Al1 In1 Se2 (space group I4/mcm) by HSE06 → cell volume 412.3 Å³, number of formula units Z 4, volume per atom 25.77 Å³
ZrRhBi (space group F-43m) by optB88-vdW → unit cell volume 267.3 Å³, number of formula units Z 4
Mo2 Nb1 Te8 Ti1 (space group Pmm2) by rVV10 → unit cell volume (12 atoms) 327.0 Å³
Pb17BiTi6O36 (space group P1) by r²SCAN+rVV10 → cell volume V (120 atoms) 1882 Å³